First-principles data

formula  space group  case  method  V/N [Å^3/atom]
In2GaAlSb3P  P1, no. 1  -  DFT-r2SCAN  29
CsRbAg2S2  P4mm  -  DFT-r2SCAN  27
MgBe2O3  Pnma  -  DFT-HSE06  8
Sc4HfN3 (scandium hafnium nitride)  P6_3/mmc, no. 194  -  DFT-r2SCAN  14
Cr-Co compound Cr3Co  Pm-3n, no. 223  -  DFT-r2SCAN  12
CaIn2I4 (calcium indium iodide)  C2/m, no. 12  -  PET-MAD-S 1.6 (machine-learned potential)  42
CdAlSbSe  R3m, no. 160  -  DFT-r2SCAN  29
ZrVCoSi2 (zirconium vanadium cobalt silicide)  I-4m2, no. 119  -  r2SCAN+rVV10  15
PtGe3Ni2Si3  Amm2, no. 38  -  DFT-r2SCAN  15
Ba2BiH2 (barium bismuth hydride)  I4/mmm, no. 139  -  r2SCAN+rVV10  28
Sc2SiS  Cmcm  -  DFT-r2SCAN  18
Sn3SeTe2  C2/m  -  r2SCAN+SOC  31
Tl2MgRh3F12 (thallium magnesium rhodium fluoride)  R-3m, no. 166  -  DFT-r2SCAN  16
CaB2S4  I4/m, no. 87  -  DFT-HSE06  19
LaTi11O20  P-1  -  r2SCAN+U  11
Ag-Cu compound AgCu5  P4/mmm, no. 123  -  DFT-HSE06  13
Nb6Mn6BeSi3As2  P-6, no. 174  -  DFT-r2SCAN  15
Cd5Mg3S7Te  Cm, no. 8  -  DFT-r2SCAN  25
RbYSeTe  R3m, no. 160  -  DFT-PBEsol  33
C18H12P4  P-1, no. 2  -  PET-OMat-S+D3(BJ) (machine-learned potential)  12
Hf6N2O  P-31m, no. 162  at 2.5 GPa  TM  15
BaGaNbO5 (barium gallium niobium oxide)  C2/c, no. 15  -  DFT-r2SCAN  14
CsK2Cd2Cl7  I4/mmm  -  r2SCAN+rVV10  29
Sc2MoB6 (scandium molybdenum boride)  P6/mmm, no. 191  -  DFT-r2SCAN  9